Simulation summary

PrPtGa in Pnma by r2SCAN → density of electronic states at ε_F 0.54 per eV per atom
tetragonal AuPt₄Ti₅ in P4/mmm by r2SCAN → density of electronic states at ε_F 0.63 per eV per atom
rhombohedral Ga₆InMg₁₂ in R-3 by r2SCAN → density of electronic states at ε_F 0.35 per eV per atom
BaAuGa2Ge in I4mm by r2SCAN → density of electronic states at ε_F 0.33 per eV per atom
monoclinic Sc₆GeSi₂Se₃ in C2/m by r2SCAN → density of electronic states at ε_F 0.16 per eV per atom
orthorhombic In₄Pt₂La₅ in Pbam by r2SCAN → density of electronic states at ε_F 0.64 per eV per atom
monoclinic AgS₂ in P2/c by r2SCAN → density of electronic states at ε_F 0.15 per eV per atom
tetragonal IrRh₃Ba₂Ge₄ in P-4m2 by r2SCAN → density of electronic states at ε_F 0.22 per eV per atom
Ra2LaIrO6 in Fm-3m by r2SCAN → density of electronic states at ε_F 0.33 per eV per atom
tetragonal BiZn₂Sc₅ in I4/mcm by r2SCAN → density of electronic states at ε_F 0.71 per eV per atom
Y4ZnAl in P4/mmm by r2SCAN → density of electronic states at ε_F 0.57 per eV per atom
Cu5AgZn6 in Cmmm by r2SCAN → density of electronic states at ε_F 0.23 per eV per atom
orthorhombic Bi₄Cd₃Ba₂ in Cmce by r2SCAN+rVV10 → density of electronic states at ε_F 0.32 per eV per atom
orthorhombic CoMnB₂ in Pmc2₁ by r2SCAN → density of electronic states at ε_F 0.39 per eV per atom
orthorhombic ZnAuBa in Immm by r2SCAN → density of electronic states at ε_F 0.58 per eV per atom
tetragonal YbB₂C in P4₂/mbc by r2SCAN → density of electronic states at ε_F 0.40 per eV per atom
tetragonal Ag₃CoY₄ in P4/mmm by r2SCAN → density of electronic states at ε_F 0.66 per eV per atom
tetragonal Al₂V₂Ti in P4/mbm by r2SCAN → density of electronic states at ε_F 0.60 per eV per atom
trigonal RhSi₄ in P3₁21 by r2SCAN → density of electronic states at ε_F 0.30 per eV per atom
cubic AlBe₄Fe in F-43m by r2SCAN → density of electronic states at ε_F 0.26 per eV per atom
cubic AuNi₄Yb in F-43m by r2SCAN → density of electronic states at ε_F 1.56 per eV per atom
triclinic Pa₉LiO₂₀ in P-1 by r2SCAN → density of electronic states at ε_F 0.37 per eV per atom
monoclinic Sc₄GeTe₂Se in P2/m by r2SCAN → density of electronic states at ε_F 0.44 per eV per atom
cubic Rh₃LuC in Pm-3m by r2SCAN → density of electronic states at ε_F 0.079 per eV per atom
cubic Cr₂AlS₄ in Fd-3m by r2SCAN → density of electronic states at ε_F 0.42 per eV per atom
Y2Rh2Al3 in C2/m by r2SCAN → density of electronic states at ε_F 0.46 per eV per atom
SrNi4Ga2 in I4/mcm by r2SCAN → density of electronic states at ε_F 0.84 per eV per atom
monoclinic Nb₂Ta₂C₃ in C2/m by r2SCAN → density of electronic states at ε_F 0.39 per eV per atom
orthorhombic Sc₄SrO₆ in Cmcm by r2SCAN → density of electronic states at ε_F 0.33 per eV per atom
Pd3GaSb in P21/m by r2SCAN → density of electronic states at ε_F 0.31 per eV per atom
orthorhombic Pd₂Sc₇TeSe in Imm2 by r2SCAN → density of electronic states at ε_F 0.84 per eV per atom
Y8GaAs3Se4 in R-3m by r2SCAN → density of electronic states at ε_F 0.25 per eV per atom